Computed values

| crystal | space group | case | theory | 100 × F_cubic/F_harmonic at classical thermal displacements | 100 × τ_4ph⁻¹/τ_total⁻¹ for heat-carrying modes | percentage of lattice thermal conductivity from wave-like tunnelling |
|---|---|---|---|---|---|---|
| BaFeF5 | P2_1/c | 300 K | r2SCAN+U | 20 | 17 | 37 |
| fergusonite-type neodymium orthotantalate | - | 600 K | r²SCAN | 20 | 14 | 22 |
| antiperovskite Mg3BiN | - | 300 K | r²SCAN | 15 | 6 | 5 |
| KLiTmF5 | P2_1/c | 300 K | r²SCAN | 21 | 8 | 22 |
| AuSbO3 | C2/m | 300 K | r²SCAN | 14 | 19 | 1 |
| SrCo4O8 | C2/m | 300 K | r2SCAN+U | 13 | 4 | 2 |
| Ba3Pt2O9 | R-3c | 600 K | r²SCAN | 24 | 16 | 20 |
| CaGe2NbO7 | C2 | 300 K | r²SCAN | 16 | 23 | 31 |
| namansilite (NaMnSi2O6) | - | 600 K | r2SCAN+U | 19 | 18 | 22 |